DFT results

With r²SCAN+rVV10+SOC, we obtain for tetragonal CdAu2Zr3 (space group P4/mmm) a volume of the unit cell (6 atoms) of 118.5 Å³. With PET-OMAD-S (machine-learned potential), we obtain for smithsonite (ZnCO3) a volume of the unit cell (hexagonal axes) of 280.0 Å³ and a number of formula units Z of 6. Calculations on orthorhombic Al2AsSb (space group Ima2) with SevenNet-0 (machine-learned potential) yield a volume of the unit cell of 850.7 Å³ and a number of formula units Z of 8. Calculations on B2 AgCd with PW91 yield a volume of the unit cell (2 atoms) of 38.48 Å³. With r²SCAN+U+rVV10, we obtain for trigonal VBiCsI6 (space group P312) a volume of the unit cell (9 atoms) of 429.6 Å³. With LDA, we obtain for hexagonal V2MgB6 (space group P6/mmm) a volume of the unit cell (Z = 1) of 70.86 Å³. With PBEsol, we obtain for orthorhombic ZnNb5 (space group Cmmm) a volume of the unit cell (12 atoms) of 202.8 Å³ and a volume per atom of 16.90 Å³. Calculations on α-MoO3 (space group Pnma) with BEEF-vdW yield a volume of the unit cell of 229.8 Å³ and a number of atoms in the cell of 16.